formula; space group; theory; interband ε2 (3 eV); interband ε2 (5 eV)
Au₆Sr₅; Cmmm, no. 65; r²SCAN; 6.4; 4.5
AuRh₂Mg₃Y₃; P6̄2m, no. 189; r²SCAN; 10; 4.2